DFT results

## Ba8Bi10O27 in R-3
G0W0 from r²SCAN results
G0W0/r2SCAN relative band narrowing at EF: -9 %
G0W0 occupied bandwidth (r2SCAN starting point): 6.51 eV
quasiparticle renormalization factor Z at EF from G₀W₀ on top of r²SCAN: 0.65

## SrNiRhSn2 in P4/nmm, v(Sr)^{0}, at the Sr-rich extreme
DFT (r2SCAN) results
formation enthalpy: 3.51 eV

## Mg2CuAs2O8 in P-1, v(Mg)^{0}, 26-atom cell, chemical potentials of the pure elements
PBEsol+D3(BJ) results
remark: doubtful: it includes the strain energy of another functional's geometry
formation enthalpy: 8.29 eV

## MgBr2·6H2O in C2/m
r²SCAN+rVV10 results
shortest O–H distance: 0.97 angstrom
shortest Mg–O distance: 2.06 angstrom
shortest H–Br distance: 2.29 angstrom

## Ca0.625Y0.375VO3 in Pnma, random mixed crystal
r²SCAN+U results
formation energy per atom: -3.08 eV per atom

## Cs3Zr2I9 in P6_3/mmc
r²SCAN+rVV10 shifted to the HSE06 gap results
refractive index at 589 nm (E ⊥ c): 2.09
refractive index along the c axis at 589 nm: 2.47

## LaMoN3 in C2/c
DFT (PBEsol) results
formation energy per atom: -0.97 eV per atom

## SrGe2P2 in P4_2mc
DFT (r2SCAN) results
low-frequency dielectric constant: 19.5

## ordered Sc3SiTe1.5Se0.5 in C2
DFT (r2SCAN) results
formation energy per atom: -1.28 eV per atom

## SiTe2 in C2/c
AMSET without the carriers' screening of phonons (r²SCAN's bands fitted to HSE06's, with spin-orbit coupling) results
AMSET-calculated hole mobility μh at 600 K: 48 cm²/Vs
peak thermoelectric power factor (PF) for holes calculated with AMSET at 600 K: 6.5 μW/(cm K²)
Seebeck coefficient calculated with AMSET at 600 K and a hole concentration of 10¹⁹ cm⁻³: 292 μV/K
peak p-type ZT at 600 K with an assumed lattice thermal conductivity: 0.33
second-best-axis μp at 600 K computed with AMSET: 42 cm²/Vs
polar optical phonon scattering rate of holes in the pure crystal at 600 K: 58.2 per ps

## Sc2Se3 in C2/m, interstitial Li, in the growth that favours it most
r²SCAN with HSE06 band edges results
defect formation energy at the valence band maximum (q = +1): -1.43 eV
defect formation energy at the valence band maximum (q = 0): -0.04 eV

## AgSbSe in Pnma
DFT (r2SCAN) results
formation energy per atom: -0.13 eV per atom

## Fe3Ir in Immm
r²SCAN + spin-orbit coupling results
magnetic anisotropy constant K: 8.01 MJ/m³
magneto-crystalline anisotropy energy E_MCA: 0.85 meV per magnetic atom
μ₀H_a: 9.2 T
magnetic hardness parameter √(K/(μ₀M_s²)): 1.45
theoretical maximum energy product: 948 kJ/m³
spin contribution to the magnetization: 2.18 T

## Ca3Ag2 in P4/mbm, (100) slab, film thickness 12.0 Å
vdW-DF-cx results
remark: doubtful: it includes the strain energy of another functional's geometry
surface energy: 0.78 J m⁻²

## ordered Mg0.2Cd0.8O in I4/m, holes
r²SCAN + spin-orbit coupling results
remark: The undoped crystal's own electrons and holes change the coefficient by 10 μV/K or more up to 10¹⁹ per cm³ at 600 K and up to 10²⁰ at 900 K, and the second set's often at heavier doping and lower temperature too. Those values, of which some even have their sign reversed, hang on the gap, and on giving electrons and holes the same relaxation time. r2SCAN usually makes a gap too narrow. HSE06 gives these bands a gap of 1.33 eV
thermoelectric power at 600 K and a carrier density of 1e+18 cm⁻³: 36 μV/K
thermoelectric power at 600 K and a carrier density of 1e+19 cm⁻³: 588 μV/K
thermoelectric power at 600 K and a carrier density of 1e+20 cm⁻³: 416 μV/K
thermoelectric power at 600 K and a carrier density of 1e+21 cm⁻³: 221 μV/K

## ordered Rb0.5K1.5CdSn in Pm
DFT (r2SCAN) results
electron effective mass me* along the b direction: 0.29 m0
electron effective mass along a direction 10° from [10−1]: 0.67 m0
electron effective mass along a direction 11° from [101]: 1.9 m0

## Ca2BN2 in I4/mmm
DFT (r2SCAN) results
electronic density of states at the Fermi level N(EF): 0.31 per eV per atom

## Sr2RuZnN in P4/mmm
DFT (r2SCAN) results
electronic density of states at the Fermi level N(EF): 0.45 per eV per atom

## PdSbSe4 in C2/m
r²SCAN+rVV10 results
Re εr at 633 nm wavelength: 12
Im(ε) at 633 nm: 16

## CdSnAsP in Ama2, C2 configuration, 58% heteroatomic pairs
DFT (r2SCAN) results
formation energy per atom: -0.16 eV per atom

## Ta2AlC MAX phase in P63/mmc
DFT (r2SCAN) results
mean linear thermal expansivity at 1000 K: 7.4 ×10⁻⁶ K⁻¹
mean linear thermal expansivity at 1300 K: 7.6 ×10⁻⁶ K⁻¹

## Ta2Cu in I4/mmm
DFT (r2SCAN) results
electric field gradient Vzz at Ta: -2.27 ×10²¹ V/m²
Ta-site field-gradient asymmetry parameter: 0.00
magnitude of CQ(Ta): 174 MHz
highest Ta NQR frequency: 37.3 MHz
electric field gradient Vzz at Cu: -4.64 ×10²¹ V/m²
Cu-site field-gradient asymmetry parameter: 0.00

## Bi2ZnB2O7 in Pba2
AM05 results
isotropic modulus of rigidity: 46.8 GPa
tensile modulus (isotropic): 120 GPa
isotropic Poisson's ratio: 0.286
elastic tensor component C11: 163 GPa
elastic tensor component C12: 57.8 GPa
elastic tensor component C13: 61.4 GPa

## AuS2I in C222_1
r²SCAN+D3(BJ) results
remark: doubtful: two programs disagree under rVV10
electron effective mass: 0.44 m0